Simulation summary

Calculations on cubic N<sub>7</sub>Zr<sub>8</sub> (Fm-3m, no. 225) with r²SCAN yield a cell volume V (Z = 4) of 772.8 Å³.